* LaV₀.₃₇₅Y₀.₆₂₅O₃ [Pnma, no. 62], randomly mixed alloy: r2SCAN+U mean sizes of spin moments in atomic spheres (V) 1.52 μB
* CaV₁.₅Rh₀.₅O₄ [P2₁/c, no. 14], randomly mixed alloy: r2SCAN+U mean sizes of spin moments in atomic spheres (V) 1.49 μB
* Zn₀.₅Mn₀.₅S [F-43m, no. 216], randomly mixed alloy: DFT (r2SCAN) mean sizes of spin moments in atomic spheres (Mn) 4.13 μB
* Fe₂Mn₀.₂₅V₀.₇₅Al [Fm-3m, no. 225], randomly mixed alloy: DFT (r2SCAN) (remark: HSE06's gap comes out narrower than the semilocal one, so one of them is wrong) mean sizes of spin moments in atomic spheres (Fe) 0.07 μB, mean sizes of spin moments in atomic spheres (Mn) 2.62 μB
* Nb1.5Mo0.5O5 [C2/c], random alloy: DFT (r2SCAN) mean sizes of spin moments in atomic spheres (Mo) 0.41 μB
* BaRu₀.₅Cr₁.₅As₂ [I4/mmm, no. 139], randomly mixed alloy: DFT (r2SCAN) mean sizes of spin moments in atomic spheres (Cr) 3.13 μB, mean sizes of spin moments in atomic spheres (Ru) 0.31 μB
* Fe₀.₅Al₀.₅BO₃ [R-3c, no. 167], randomly mixed alloy: r2SCAN+U mean sizes of spin moments in atomic spheres (Fe) 4.03 μB
* Ti₀.₂₅Ta₀.₇₅Fe₂ [P6₃/mmc, no. 194], randomly mixed alloy: DFT (r2SCAN) mean sizes of spin moments in atomic spheres (Ta) 0.33 μB, mean sizes of spin moments in atomic spheres (Ti) 0.89 μB, mean sizes of spin moments in atomic spheres (Fe) 2.47 μB
* Cr₀.₂₅Fe₀.₇₅B₄ [Pnnm, no. 58], randomly mixed alloy: DFT (r2SCAN) mean sizes of spin moments in atomic spheres (Cr) 0.39 μB, mean sizes of spin moments in atomic spheres (Fe) 0.10 μB